At the r²SCAN+rVV10 level, tetragonal MoSi2(001)/orthorhombic NdBO3(101) shows a shortest distance across of 1.72 Å and an interface dipole of 1.37 eV.